{"compound": "Ca2LaLu", "space_group": "P4mm", "method": "r2SCAN+D3(BJ)", "E_form [eV per atom]": 0.08}
{"compound": "C₁₄H₁₄N₄O₆", "space_group": "P-1", "method": "SOGGA", "remark": "doubtful: it includes the strain energy of another functional's geometry", "E_form [eV per atom]": -0.40}
{"compound": "BaCe2Ir5", "space_group": "R-3m", "method": "r²SCAN", "E_form [eV per atom]": -0.61}
{"compound": "CuOsO₄", "space_group": "Cmmm", "method": "HSE", "E_form [eV per atom]": -0.79}
{"compound": "ordered Hf₀.₂Ti₀.₈In", "space_group": "P4/mmm", "method": "r²SCAN", "E_form [eV per atom]": -0.26}
{"compound": "Mg₂NbPd₃", "space_group": "P4/mmm", "method": "OFR2", "remark": "doubtful: it includes the strain energy of another functional's geometry", "E_form [eV per atom]": -0.54}
{"compound": "Sr₂Cu₂NpS₅", "space_group": "C2/m", "method": "r²SCAN", "E_form [eV per atom]": -1.69}
{"compound": "zincblende zinc telluride", "method": "r²SCAN", "E_form [eV per atom]": -0.57, "measured": "formation enthalpy = -28.5 kcal/mol (298 K)"}
{"compound": "MgTa₂Sn", "space_group": "P4/mmm", "method": "WC", "E_form [eV per atom]": 0.12}
{"compound": "Sc₂NiIrAl₄", "space_group": "Amm2", "method": "r²SCAN", "E_form [eV per atom]": -0.79}
{"compound": "C₂N₃S₃", "space_group": "P2₁/c", "method": "r2SCAN+rVV10", "E_form [eV per atom]": 0.42}
{"compound": "NaAgIn₂S₂Te₂", "space_group": "C2", "method": "MACE-MPA-0+D3(BJ) (machine-learned potential)", "E_form [eV per atom]": -0.52}
{"compound": "SrBe15O16", "space_group": "P3", "method": "r²SCAN", "E_form [eV per atom]": -2.91}
{"compound": "Cu₂Fe₃P₆TeO₂₄", "space_group": "P1", "method": "r2SCAN+U", "E_form [eV per atom]": -1.97}
{"compound": "Ag₅AsS₅", "space_group": "C2/m", "method": "r²SCAN", "E_form [eV per atom]": -0.06}
{"compound": "Cd₂Ti₂SnO₈", "space_group": "C2/m", "method": "SevenNet-0 (machine-learned potential)", "E_form [eV per atom]": -2.15}